{"formula": "zinc-blende CdTe", "xc": "r2SCAN and r2SCAN+rVV10", "remark": "signs depend on the cell's orientation", "electro-optic coefficient r41 [pm/V]": -5.64}
{"formula": "K2SrP4O12", "sg": "I-4", "xc": "r²SCAN", "remark": "signs depend on the cell's orientation", "electro-optic coefficient r41 [pm/V]": 0.85, "electro-optic coefficient r63 [pm/V]": 0.61, "electro-optic coefficient r51 [pm/V]": -0.22, "electro-optic coefficient r13 [pm/V]": 0.11}
{"formula": "BaAl4O7", "sg": "Pmn2_1", "xc": "r²SCAN", "remark": "signs depend on the cell's orientation", "electro-optic coefficient r33 [pm/V]": 2.57, "electro-optic coefficient r13 [pm/V]": 0.76, "electro-optic coefficient r23 [pm/V]": 0.38, "electro-optic coefficient r51 [pm/V]": 0.32, "electro-optic coefficient r42 [pm/V]": -0.32}
{"formula": "GaSe", "sg": "P-6m2", "xc": "r2SCAN and r2SCAN+rVV10", "remark": "signs depend on the cell's orientation", "electro-optic coefficient r22 [pm/V]": 2.17}
{"formula": "Sr6Sc2Al4O15", "sg": "C2", "xc": "r²SCAN", "remark": "signs depend on the cell's orientation", "electro-optic coefficient r32 [pm/V]": -0.12, "electro-optic coefficient r43 [pm/V]": -0.03}
{"formula": "GaAlO3", "sg": "Pna2_1", "xc": "r²SCAN", "remark": "signs depend on the cell's orientation", "electro-optic coefficient r23 [pm/V]": -0.88, "electro-optic coefficient r33 [pm/V]": -0.33, "electro-optic coefficient r42 [pm/V]": -0.20, "electro-optic coefficient r13 [pm/V]": -0.11, "electro-optic coefficient r51 [pm/V]": 0.08}
{"formula": "LaY3O6", "sg": "C2", "xc": "r²SCAN", "remark": "signs depend on the cell's orientation", "electro-optic coefficient r12 [pm/V]": 0.03, "electro-optic coefficient r63 [pm/V]": 0.02}
{"formula": "HgBeSe2", "sg": "I-42d", "xc": "r²SCAN", "remark": "signs depend on the cell's orientation", "electro-optic coefficient r63 [pm/V]": -11.6, "electro-optic coefficient r41 [pm/V]": -5.20}
{"formula": "Ba5In4Te4S7", "sg": "Imm2", "xc": "r2SCAN and r2SCAN+rVV10", "remark": "signs depend on the cell's orientation", "electro-optic coefficient r23 [pm/V]": -2.03, "electro-optic coefficient r42 [pm/V]": -1.67, "electro-optic coefficient r33 [pm/V]": 1.58, "electro-optic coefficient r13 [pm/V]": -0.59, "electro-optic coefficient r51 [pm/V]": -0.52}
{"formula": "NbN2F5", "sg": "Imm2", "xc": "r2SCAN and r2SCAN+rVV10", "remark": "signs depend on the cell's orientation", "electro-optic coefficient r23 [pm/V]": 2.33, "electro-optic coefficient r13 [pm/V]": 1.55, "electro-optic coefficient r33 [pm/V]": 1.23, "electro-optic coefficient r42 [pm/V]": 0.58, "electro-optic coefficient r51 [pm/V]": 0.00}
{"formula": "Li3AlSiO5", "sg": "Pna2_1", "xc": "r²SCAN", "remark": "signs depend on the cell's orientation", "electro-optic coefficient r33 [pm/V]": 1.98, "electro-optic coefficient r42 [pm/V]": -0.63, "electro-optic coefficient r23 [pm/V]": -0.56, "electro-optic coefficient r51 [pm/V]": -0.48, "electro-optic coefficient r13 [pm/V]": -0.42}
{"formula": "C3H4AgN3", "sg": "Pna21", "xc": "r2SCAN and r2SCAN+rVV10", "remark": "signs depend on the cell's orientation", "electro-optic coefficient r51 [pm/V]": 0.88, "electro-optic coefficient r13 [pm/V]": 0.82, "electro-optic coefficient r42 [pm/V]": -0.79, "electro-optic coefficient r23 [pm/V]": -0.49, "electro-optic coefficient r33 [pm/V]": 0.33}
{"formula": "Ag2CuTaTe4", "sg": "P-42m", "xc": "r2SCAN and r2SCAN+rVV10", "remark": "signs depend on the cell's orientation", "electro-optic coefficient r63 [pm/V]": -0.60, "electro-optic coefficient r41 [pm/V]": -0.20}
{"formula": "InAl2As3", "sg": "Cc", "xc": "r2SCAN and r2SCAN+rVV10", "remark": "signs depend on the cell's orientation", "electro-optic coefficient r51 [pm/V]": 0.95, "electro-optic coefficient r13 [pm/V]": 0.91, "electro-optic coefficient r53 [pm/V]": -0.08, "electro-optic coefficient r31 [pm/V]": 0.02}
{"formula": "NaSnP", "sg": "P63mc", "xc": "r2SCAN and r2SCAN+rVV10", "remark": "signs depend on the cell's orientation", "electro-optic coefficient r33 [pm/V]": 2.15, "electro-optic coefficient r13 [pm/V]": -0.68, "electro-optic coefficient r51 [pm/V]": -0.63}
{"formula": "Tl3VO4", "sg": "Imm2", "xc": "r²SCAN", "remark": "signs depend on the cell's orientation", "electro-optic coefficient r23 [pm/V]": 1.52, "electro-optic coefficient r42 [pm/V]": -1.48, "electro-optic coefficient r33 [pm/V]": -1.30, "electro-optic coefficient r13 [pm/V]": 1.02, "electro-optic coefficient r51 [pm/V]": -0.58}
{"formula": "ordered AlSb0.5P0.5", "sg": "P-4m2", "xc": "r2SCAN and r2SCAN+rVV10", "remark": "signs depend on the cell's orientation", "electro-optic coefficient r13 [pm/V]": -1.04, "electro-optic coefficient r51 [pm/V]": -0.87}
{"formula": "BaAlSi5O2N7", "sg": "P1", "xc": "r²SCAN", "remark": "signs depend on the cell's orientation", "electro-optic coefficient r63 [pm/V]": 0.29, "electro-optic coefficient r52 [pm/V]": 0.26, "electro-optic coefficient r31 [pm/V]": 0.23, "electro-optic coefficient r32 [pm/V]": -0.12, "electro-optic coefficient r43 [pm/V]": -0.09, "electro-optic coefficient r42 [pm/V]": -0.02}
{"formula": "PtSi3As2", "sg": "P1", "xc": "r²SCAN", "remark": "signs depend on the cell's orientation", "electro-optic coefficient r12 [pm/V]": 1.60, "electro-optic coefficient r61 [pm/V]": 1.38, "electro-optic coefficient r21 [pm/V]": 1.05, "electro-optic coefficient r62 [pm/V]": 0.93, "electro-optic coefficient r52 [pm/V]": -0.83, "electro-optic coefficient r41 [pm/V]": -0.80}
{"formula": "LuYO3", "sg": "C2", "xc": "r²SCAN", "remark": "signs depend on the cell's orientation", "electro-optic coefficient r63 [pm/V]": -0.01, "electro-optic coefficient r41 [pm/V]": 0.01}
{"formula": "NaNiIO6", "sg": "P312", "xc": "r²SCAN", "remark": "signs depend on the cell's orientation", "electro-optic coefficient r22 [pm/V]": -0.93, "electro-optic coefficient r41 [pm/V]": 0.05}
{"formula": "C4H12BKO12Sr", "sg": "P1", "xc": "r2SCAN and r2SCAN+rVV10", "remark": "signs depend on the cell's orientation", "electro-optic coefficient r42 [pm/V]": -0.08, "electro-optic coefficient r61 [pm/V]": -0.07, "electro-optic coefficient r62 [pm/V]": -0.06, "electro-optic coefficient r31 [pm/V]": -0.05, "electro-optic coefficient r11 [pm/V]": 0.04, "electro-optic coefficient r63 [pm/V]": 0.03}
{"formula": "Sr4GeTe5", "sg": "I4", "xc": "r2SCAN and r2SCAN+rVV10", "remark": "signs depend on the cell's orientation", "electro-optic coefficient r51 [pm/V]": -11.4, "electro-optic coefficient r33 [pm/V]": -6.22, "electro-optic coefficient r13 [pm/V]": -1.44, "electro-optic coefficient r41 [pm/V]": 1.13}